{"formula": "SnPtBa2O6", "sg": "R-3m", "xc": "DFT (r2SCAN)", "unit cell volume (hexagonal axes) [Å³]": 875.4, "number of atoms in the cell": 60}
{"formula": "Ni3GeS4", "sg": "Fmm2", "xc": "DFT (r2SCAN)", "volume of the unit cell [Å³]": 531.1, "number of atoms in the cell": 32}
{"formula": "KNaRuF6", "sg": "P-31c", "xc": "DFT (r2SCAN)", "unit-cell volume [Å³]": 303.1, "number of atoms in the cell": 18}
{"formula": "CsBaPt4", "sg": "F-43m", "xc": "r²SCAN+rVV10", "unit cell volume (Z = 4) [Å³]": 506.4}
{"formula": "Ta2SnSe4", "sg": "C2/m", "xc": "PET-OMat-S (machine-learned potential)", "volume of the unit cell (Z = 2) [Å³]": 327.6}
{"formula": "Ga2B2As2PSb", "sg": "P2", "xc": "TPSSh", "conventional cell volume (8 atoms) [Å³]": 148.9, "volume per atom [Å³]": 18.62}
{"formula": "InCu2Y2", "sg": "P4/mbm", "xc": "SG4", "unit cell volume [Å³]": 205.2, "number of atoms in the cell": 10, "volume per atom [Å³]": 20.52}
{"formula": "Mo5W3", "sg": "Im-3m", "xc": "DFT (r2SCAN)", "conventional cell volume (16 atoms) [Å³]": 252.9, "volume per atom [Å³]": 15.80}
{"formula": "V2BO6C", "sg": "P2/c", "xc": "DFT (r2SCAN)", "unit cell volume (Z = 2) [Å³]": 191.4}
{"formula": "AgCuF5", "sg": "P-1", "xc": "hybrid DFT (HSE06)", "conventional cell volume (Z = 1) [Å³]": 95.69, "volume per atom [Å³]": 13.67}
{"formula": "Al6O", "sg": "P3m1", "xc": "r²SCAN+rVV10", "cell volume (21 atoms) [Å³]": 300.7}
{"formula": "Cs2Ge2O5", "sg": "Cc", "xc": "DFT (r2SCAN)", "cell volume (Z = 8) [Å³]": 1485}
{"formula": "Ca4O3F2", "sg": "C2/m", "xc": "DFT (PBEsol)", "unit-cell volume (18 atoms) [Å³]": 270.8}
{"formula": "SrGe2", "sg": "P-3m1", "xc": "hybrid DFT (HSE06)", "volume of the conventional unit cell [Å³]": 76.32, "number of formula units Z": 1}
{"formula": "spinel Cr2FeS4", "xc": "DFT (PBE)", "remark": "not the ground state", "cell volume V [Å³]": 997.5, "number of formula units Z": 8, "volume per atom [Å³]": 17.81}
{"formula": "L12 Zn3Nb", "xc": "WC", "conventional cell volume (Z = 1) [Å³]": 58.45}